Simulation summary

r2SCAN meta-GGA predicts that Li4CaCu3F12 [Im-3] has an energy above the convex hull of 8 meV/atom, a cohesive energy per atom of 4.26 eV/atom and a volumetric mass density of 4.11 g/cm3.

r²SCAN+rVV10 predicts that C8H9N3O2S2 [No. 2] has a C44 of 9.1 GPa, a C55 of 6.3 GPa, a C66 of 7.3 GPa, a C14 of 1.6 GPa, a C15 of -0.9 GPa and a C16 of -2.8 GPa.

r2SCAN meta-GGA predicts that MgZnSnO4 [No. 91] has a weighted surface energy of the Wulff shape of 1.48 J/m², a percentage of total facet area from the dominant form in the equilibrium morphology of 47 %, a Wulff shape flatness of 1.02, an elongation of the Wulff shape of 1 and an energy of formation for a particle 5 nanometres in size of -1.999 eV/atom.

r²SCAN+rVV10 with HSE06 band edges gives a vertical SnSe2/W0.75Mo0.25Te2 heterostructure of monolayers (remark: unreliable, as it has next to no gap) a conduction band offset Ec(SnSe2) − Ec(Mo0.25W0.75Te2) of -1.078 eV.